DFT results

Q: What does GFN1-xTB (tight binding) give for 4H-elemental silver in #194?
A: The lowest optical phonon frequency at Γ (imaginary shown as negative) is 46.25 1/cm.

Task: estimate the r2SCAN+D3(BJ) result for Sc2AlGaN4 in #160.
Answer: lowest optical phonon frequency at Γ (imaginary shown as negative) 121.5 1/cm, average high-frequency dielectric constant 7.836 and long-wavelength refractive index n∞ averaged over polarisation directions 2.799

Task: estimate the SevenNet-0 (machine-learned potential) result for BaCdB2O5 in #5.
Answer: lowest optical phonon frequency at Γ (imaginary shown as negative) 59.35 1/cm

Q: What does SG4 give for indium tantalate in #65 (on the lattice of GaTaO4)?
A: The lowest optical phonon frequency at Γ (imaginary shown as negative) is -144.2 1/cm.

Q: What does HSE06 give for L12 Pt3Sn in #221 (+2% biaxial strain in the (001) plane, other dimensions held)?
A: The lowest optical phonon frequency at Γ (imaginary shown as negative) is 77.52 1/cm.

Q: What does PBEsol give for RuPSe in #14 (at 6 GPa)?
A: The lowest optical phonon frequency at Γ (imaginary shown as negative) is 135.5 1/cm.

Task: estimate the HSE06 result for MgZn4SSe4 in #119 (+1% uniaxial strain along [001]).
Answer: lowest optical phonon frequency at Γ (imaginary shown as negative) 49.79 1/cm

Task: estimate the PBEsol result for Al5InAs6 in #162 (-1% uniaxial strain along [1-100]).
Answer: lowest optical phonon frequency at Γ (imaginary shown as negative) 60.01 1/cm